B4 ZnO, Mg<sub>Zn</sub>-Ag<sub>Zn</sub> associate by HSE (remark: shallow levels aren't counted) => most positive stable net charge 1 e, minimum stable charge -1 e
ScTeSe (P-1) by r²SCAN+rVV10 => net spin moment 0.00 μB/atom
monoclinic YSc<sub>5</sub>S<sub>6</sub> (C2/m), N<sub>i</sub>[0] defect, 36-atom supercell, elemental reference states by HSE (remark: doubtful: it includes the strain energy of another functional's geometry) => ΔE<sub>f</sub> -0.16 eV
La2NiRuO6 (R-3), 99Ru Mössbauer spectrum by r²SCAN => isomeric shift of ruthenium referred to Ru metal -0.25 mm/s, Mössbauer quadrupole coupling of ruthenium -1.34 mm/s, V<sub>zz</sub> at the Ru nucleus -17.4 ×10²¹ V/m², η<sub>Q</sub>(Ru) 0.01
cubic Nd<sub>2</sub>Pt<sub>2</sub>O<sub>7</sub> (Fd-3m), (331)-oriented surface, O termination above 2 Pt (out of NdPt<sub>3</sub>), O and O, from the bulk band edges by r²SCAN (remark: 4f levels left out) => surface electron affinity χ 4.22 eV
rhombohedral BaCaIrGa (R3m) by r²SCAN+rVV10 => Ca quadrupolar coupling constant C<sub>Q</sub> (absolute value) 0.232 MHz, highest NQR transition frequency for Ca 0.050 MHz, V<sub>zz</sub> at the Ga nucleus 12.8 ×10²¹ V/m², η<sub>Q</sub>(Ga) 0.00, Ga quadrupolar coupling constant C<sub>Q</sub> (absolute value) 53.0 MHz, highest NQR transition frequency for Ga 26.5 MHz
AgBi3O6 (P2/m) by GW (G0W0 from r²SCAN) => Z(VBM) 0.72, Z(CBM) 0.73
tetragonal CaTi<sub>2</sub>Ir<sub>3</sub> (P4/mmm) by PBEsol+DMFT => largest local d moment surviving at long times in the paramagnet 0.059 μB, highest instantaneous on-site magnetic moment of the d electrons 1.543 μB, mass enhancement m*/m 1.054
orthorhombic Ba<sub>2</sub>PdO<sub>3</sub> (Immm), (110)-oriented surface, O termination above Ba<sub>2</sub>PdO<sub>2</sub> by r²SCAN => workfunction 4.42 eV
tetragonal Ir<sub>4</sub>Cd<sub>3</sub>Si (I4/mmm) by PET-MAD-S 1.6 (machine-learned potential) (remark: without LO-TO splitting) => highest-frequency Γ mode without LO–TO splitting 259 cm⁻¹
Li3IrH6 (Pnma) by r²SCAN => cohesive energy with SOC 3.04 eV per atom
orthorhombic SnO (Pca2<sub>1</sub>), free-standing 2D crystal, 1L by EV93 => direction-averaged hole mass m<sub>h</sub> (harmonic mean) 0.977 mₑ